Computed values

Within r2SCAN, CaCuO₂ (P4/mmm) is found to have a cell volume (4 atoms) of 46.51 Å³ and a volume per atom of 11.63 Å³.
Within r2SCAN+rVV10, NaLiZnGeO₄ (I4̄) is found to have a cell volume of 187.4 Å³, a number of formula units Z of 2 and a volume per atom of 11.71 Å³.
NbAg₂Au₈ (C2/m) was studied in r2SCAN, where its cell volume (Z = 2) equals 383.2 Å³.
Within r2SCAN, Zr₂AgCu₃ (P3m1) is found to have a cell volume of 99.40 Å³, a number of formula units Z of 1 and a volume per atom of 16.57 Å³.
V9Te7Se (P1) was studied in PBEsol, where its cell volume equals 330.9 Å³, its number of atoms in the cell equals 17 and its volume per atom equals 19.46 Å³.
Ga₄Al₄TeSe₇ (P3m1) was studied in HSE06+D3(BJ), where its cell volume equals 389.0 Å³ and its number of formula units Z equals 1.
Within r2SCAN, KSnF3 (Pnma) is found to have a cell volume (20 atoms) of 373.2 Å³ and a volume per atom of 18.66 Å³.
Within r2SCAN, Zn₁₇MnW₁₈N₃₆ (P3̄m1) is found to have a cell volume (72 atoms) of 709.2 Å³.
Within PBEsol, Ge3Sn (P-3m1) is found to have a cell volume of 205.5 Å³, a number of atoms in the cell of 8 and a volume per atom of 25.69 Å³.
Within LDA, tetrahedrite Cu₁₂Sb₄S₁₃ is found to have a cell volume (58 atoms) of 1020 Å³ and a volume per atom of 17.58 Å³.
TiGe₃O₈ (P4̄m2) was studied in PET-OMAD-S (machine-learned potential), where its cell volume equals 260.5 Å³ and its number of formula units Z equals 1.
Zn₂MoO₄(TeO₃) (P2₁) was studied in HSE06+D3 (remark: D3 may have made this false), where its cell volume equals 304.0 Å³, its number of atoms in the cell equals 22 and its volume per atom equals 13.82 Å³.
lithium peroxide (P4₂/mmc) was studied in PBE, where its cell volume equals 42.81 Å³, its number of atoms in the cell equals 4 and its volume per atom equals 10.70 Å³.
Within LDA, BaThSbS (P4/nmm) is found to have a cell volume of 242.7 Å³ and a number of formula units Z of 2.
fluorite titania was studied in GFN1-xTB (tight binding), where its cell volume equals 108.6 Å³ and its number of atoms in the cell equals 12.
Tl6Si5 (R-3c) was studied in PET-MAD-S 1.6 (machine-learned potential), where its cell volume (hexagonal axes, Z = 6) equals 1712 Å³.
Within PET-OMAD-S (machine-learned potential), NbWB2 (Amm2) is found to have a cell volume (8 atoms) of 85.59 Å³ and a volume per atom of 10.70 Å³.
Fe₄PtNi (Cmmm) was studied in HSE06, where its cell volume (Z = 2) equals 156.6 Å³.
Within PET-MAD-S 1.6 (machine-learned potential), molybdenum phosphide (P6₃/mmc) is found to have a cell volume (4 atoms) of 57.24 Å³.
MnFe₈Co₃Pd₄ (P4mm) was studied in PET-OMat-S (machine-learned potential), where its cell volume (16 atoms) equals 202.3 Å³ and its volume per atom equals 12.64 Å³.
RuBe2H6 (C2/m) was studied in r2SCAN, where its cell volume equals 139.9 Å³ and its number of atoms in the cell equals 18.
brannerite-type magnesium metavanadate (C2/m) was studied in vdW-DF-cx, where its cell volume (18 atoms) equals 198.4 Å³.
AuScS₂ (R3̄m) was studied in r2SCAN+rVV10, where its cell volume (hexagonal axes) equals 268.3 Å³ and its number of atoms in the cell equals 12.
Within HISS+SOC, Ta₄TiW₅ (P4/mmm) is found to have a cell volume of 165.7 Å³ and a number of formula units Z of 1.